DFT results

Task: estimate the DFT-r2SCAN result for AgGaO4Zn2 (space group I-42m).
Answer: formation energy -1.45 eV/atom

Task: estimate the r2SCAN+rVV10 result for Nb2NiS6 (space group C2/m).
Answer: quadrupole coupling size (Nb) 37.5 MHz and highest NQR line (Nb) 5.91 MHz

Task: estimate the DFT-r2SCAN result for Ba3IrO6Sc (space group R-3c).
Answer: rms displacement along one axis at 0 K (Ba) 0.035 Å, rms displacement along one axis at 0 K (Sc) 0.039 Å, rms displacement along one axis at 0 K (Ir) 0.026 Å and rms displacement along one axis at 0 K (O) 0.057 Å

Task: estimate the r2SCAN+rVV10 result for the Na (110)–polar orthorhombic hafnia-structured ZrO2 (210) interface (remark: this method failed a lab check: a work of adhesion's change between two substrates).
Answer: work of separation 0.900 J/m², work of adhesion (at most twice the metal's surface energy) 0.526 J/m² and contact angle 0 degrees